Simulation summary

DFT (r2SCAN) gives BaRhAl₂ [Pnma] a Ba 5p electron count per atom (filled states) of 5.9, a centroid of the occupied Ba 5p PDOS (EF = 0) of -13.70 eV, a Rh 4d electron count per atom (filled states) of 8.6, a centroid of the occupied Rh 4d PDOS (EF = 0) of -2.59 eV, an Al 3p electron count per atom (filled states) of 2.4 and a centroid of the occupied Al 3p PDOS (EF = 0) of -2.70 eV.

DFT (r2SCAN) predicts that NaBN₂H₆ [P2₁/c] has a me* (DOS) of 2.2 m_0, an effective density of states in the conduction band at 300 K of 8.4e+19 cm⁻³, an energy separation to the next conduction band of 0.35 eV, a hole effective mass mp* of 10 m_0, a m*_DOS,h of 14 m_0 and a hole effective density of states (Nv) at 300 K of 1.4e+21 cm⁻³.

DFT (r2SCAN) gives NbCo₃ [R3̄m] a volume dependence of the magnetic moment, ∂ln m/∂ln V of 1.55 and a bulk modulus under hydrostatic loading of 237 GPa.

DFT (PBEsol) predicts that Ru₄Al₃In₉ [P1] (+2.4% biaxial strain parallel to (001)) has a strain energy of 11.55 meV/atom and a ⟨σ∥⟩ (tension positive) of 3.580 GPa.

r2SCAN with the coupling to phonons predicts that L21 Ni₂ZnGe (spin-orbit: if heavy) has a linear specific heat coefficient γel (r2SCAN, incl. any SOC correction) of 6.66 mJ/(mol K²).

r2SCAN+rVV10 predicts that Zr₂TeS₃ [C2/m] has a C11 of 31.3 GPa, a C12 of 8.3 GPa, a C13 of 24.8 GPa, a C22 of 115 GPa, a C23 of 23.0 GPa and a C33 of 78.0 GPa.

DFT (r2SCAN) gives the (110) face of NbMo₂O₆ [P4₂/mnm] a work function of 4.98 eV.

r2SCAN + SOC gives electrons in BaZnPb [P6₃/mmc] (remark: The undoped crystal's own electrons and holes change the coefficient by 10 μV/K or more up to 10²¹ per cm³ at 300 K, up to 10²¹ at 600 K and up to 10²¹ at 900 K, and the second set's often at heavier doping and lower temperature too. Those values hang on the overlap, and on giving electrons and holes the same relaxation time. r2SCAN can close a real gap) a Seebeck coefficient S at T = 600 K and doping concentration 1e+18 cm⁻³ of -47 μV/K, a Seebeck coefficient S at T = 600 K and doping concentration 1e+19 cm⁻³ of -47 μV/K, a Seebeck coefficient S at T = 600 K and doping concentration 1e+20 cm⁻³ of -53 μV/K and a Seebeck coefficient S at T = 600 K and doping concentration 1e+21 cm⁻³ of -67 μV/K.

DFT (r2SCAN) predicts that CdO [P4₂/mnm] has a Vzz(Cd) of 8.80 ×10²¹ V/m², a η of the EFG at Cd of 0.12, a Vzz(O) of 1.63 ×10²¹ V/m², a η of the EFG at O of 0.79, an O quadrupolar coupling constant CQ (absolute value) of 1.01 MHz and a max. NQR freq. (O) of 0.277 MHz.

DFT (r2SCAN) gives Sc₂NiPtSb₂ [Pm] a shear elastic modulus of 65.2 GPa, an elastic modulus of 165 GPa, a Poisson's ratio of 0.27, a density of 8.09 g/cm^3, a bulk modulus under hydrostatic loading of 117 GPa and an AU of 0.02.

DFT (r2SCAN) predicts that the 121Sb Mössbauer spectrum of CeIrSb [Pnma] has a Sb isomer shift δ (vs. InSb) of 1.89 mm/s, an eQV_zz(Sb) of -2.68 mm/s, a Vzz(Sb) of 6.12 ×10²¹ V/m² and a η of the EFG at Sb of 0.10.

HSE06 + SOC gives AgCu₂PSe₄ [I4̄2m] a Seebeck coefficient Sa of the undoped material at 600 K of -556 μV/K, a Seebeck coefficient Sa of the undoped material at 900 K of -318 μV/K, a thermopower S (undoped, c direction, 600 K) of -562 μV/K and a thermopower S (undoped, c direction, 900 K) of -302 μV/K.

DFT (r2SCAN) predicts that ScZrAu₂ [P4/mmm] has an absolute local spin moment on Zr including SOC of 0.48 Bohr magnetons and a net spin moment with SOC of 0.77 μB per formula unit.

DFT (r2SCAN) gives MoFeSi [F4̄3m] a 1D u_rms(Mo) at 298 K of 0.050 Å, a 1D u_rms(Fe) at 298 K of 0.051 Å and a 1D u_rms(Si) at 298 K of 0.060 Å.

HSE06 + SOC predicts that Sr₃GeO [Imma] has an undoped Seebeck coefficient at 300 K of 4 μV/K, an undoped Seebeck coefficient at 600 K of 0 μV/K and an undoped Seebeck coefficient at 900 K of 3 μV/K.

DFT (r2SCAN) gives MnNi₂ [P4/mmm] a ΔHf of -0.21 eV per atom.

DFT (r2SCAN) predicts that Mg₃Cu₄ [I4/mmm] has a wavelength at the reflectance minimum of 660 nm and a dip reflectivity R_dip of 65 %.

SCAN gives Ag₂CuF₄ [Cmce] (+1% biaxial strain parallel to (001)) a largest on-site spin moment of 0.742 Bohr magnetons.

r2SCAN+U predicts that Pb₂ZnNpO₆ [P2₁/c] has a Np 6d electron count per atom (filled states) of 1.7, an occupied Np 6d band center relative to the valence band maximum of -4.31 eV, a Np 5f electron count per atom (filled states) of 3.6, an occupied Np 5f band center relative to the valence band maximum of -1.83 eV, an O 2p electron count per atom (filled states) of 4.8 and an occupied O 2p band center relative to the valence band maximum of -2.60 eV.

DFT (r2SCAN) gives Sb6O7(SO4)2 [Ccc2] an ωLO,max of 1209 cm^-1.

DFT (r2SCAN) predicts that MnInCr₄S₈ [F4̄3m] has a mean Mn on-site force constant of 105 N/m, a mean In on-site force constant of 148 N/m, a mean Cr on-site force constant of 171 N/m and a mean S on-site force constant of 137 N/m.

DFT (r2SCAN) predicts that BaBiTaO6 [P-31c] (at 300 K) has a ρc_v of 1.98 MJ/(m³ K) and a 3rd-order/2nd-order force ratio in percent for thermal displacements with classical statistics of 15.

hybrid DFT (HSE06) predicts that NbTa2W3 [P2/m] has an electronic density of states near the Fermi level (within about 0.2 eV) of 0.646 states/eV per atom.

DFT (r2SCAN) predicts that LaRh2In [P63/mmc] has a La 5d projected DOS at the Fermi level (states/eV per La atom) of 0.65, a La 4f projected DOS at the Fermi level (states/eV per La atom) of 0.034, a Rh 4d projected DOS at the Fermi level (states/eV per Rh atom) of 0.49, an In 5s projected DOS at the Fermi level (states/eV per In atom) of 0.060 and an In 5p projected DOS at the Fermi level (states/eV per In atom) of 0.34.

DFT (r2SCAN) gives Ca₃Ag₈Sn [R3m] a reflectance at 450 nm of 62 %, a reflectance at 550 nm of 66 %, a reflectance at 633 nm of 68 % and a reflectance at 650 nm of 69 %.

Stillinger-Weber (force field) gives Cd₃Hg₂Se₅ [R3m] (+0.5% biaxial strain parallel to (101̄0)) an average volume per atom of 28.0 Å^3/atom.

hybrid DFT (HSE06) predicts that CdNiO₂ [Pmmm] has an electron effective mass m* of 0.23 m_0.

evGW0@PBEsol gives Rb₂CdGeSe₄ [C2] a calculated E_gap of 2.10 eV.

r2SCAN with HSE06 band edges predicts that a Mg_La center in RbLaW₂O₈ [C2/m] (under the most favorable growth conditions for the defect) has a formation energy E_f of the defect with charge -1 for a Fermi level at the top of the valence band of 4.33 eV.

DFT (r2SCAN) gives CuBS2 [P21] (remark: signs depend on the cell's orientation) an optical-phonon contribution to the Pockels tensor element r61 of 0.28 pm/V, an optical-phonon contribution to the Pockels tensor element r12 of 0.52 pm/V, an optical-phonon contribution to the Pockels tensor element r22 of 0.41 pm/V, an optical-phonon contribution to the Pockels tensor element r43 of -0.26 pm/V, an optical-phonon contribution to the Pockels tensor element r63 of 0.83 pm/V and an optical-phonon contribution to the Pockels tensor element r32 of 0.31 pm/V.

r2SCAN shifted to the HSE06 gap gives Nb₂Fe₂BiSb [Pm] a calculated absorption onset relative to the band gap of 0.76 eV, an energy at which direct absorption first reaches 10 per micrometre of 2.28 eV, an absorption coefficient at 589 nm from direct transitions of 1.9 per μm and a η_max of an ideal 0.5 μm thick solar cell (direct transitions only) of 12.8 %.

r2SCAN+rVV10 predicts that NiPtTe₄ [P2/m] has a Te 5p electron count per atom (filled states) of 4.1 and a centroid of the occupied Te 5p PDOS (EF = 0) of -3.75 eV.